First-principles data

formula	symmetry	case	theory	result	lab value
Cd6Se5S	P31m	-	PET-OMat-S+D3(BJ) (machine-learned potential)	mean κ_lat (T = 300 K) 5.385 W/mK; κL perpendicular to c at 300 K 5.084 W/mK; lattice thermal conductivity in the c direction at 300 K 5.987 W/mK; average lattice thermal conductivity of the isotopically pure crystal at 300 K 5.534 W/mK	-
SnSiO4	Cmmm	-	PET-OMat-S (machine-learned potential)	mean κ_lat (T = 300 K) 23.52 W/mK; average lattice thermal conductivity of the isotopically pure crystal at 300 K 24.38 W/mK	-
2H-aluminium phosphide	-	under an applied pressure of 6 GPa	PET-MAD-S 1.6 (machine-learned potential)	mean κ_lat (T = 300 K) 126.5 W/mK; κL perpendicular to c at 300 K 128.2 W/mK; lattice thermal conductivity in the c direction at 300 K 123.0 W/mK; average lattice thermal conductivity of the isotopically pure crystal at 300 K 126.5 W/mK	AlP (F-43m) at ambient pressure: thermal conductivity = 0.9 W/(cm K) (300 K); AlP (cubic, F-43m) at ambient pressure: thermal conductivity = 92 W/(m K)
InAlPAs	R3m	biaxial ε∥ = -0.5%, (0001) plane	PET-MAD-S 1.6 (machine-learned potential)	mean κ_lat (T = 300 K) 33.50 W/mK; κL perpendicular to c at 300 K 35.38 W/mK; lattice thermal conductivity in the c direction at 300 K 29.75 W/mK; average lattice thermal conductivity of the isotopically pure crystal at 300 K 33.58 W/mK	-